DFT results

Calculations on trigonal Nb3V8Au (space group P3m1) with r2SCAN yield a net spin moment with SOC of 1.00 μB per formula unit.
With r2SCAN+U, we obtain for monoclinic CaNi2PaO6 (space group P21) a net spin moment with SOC of 1.00 μB per formula unit.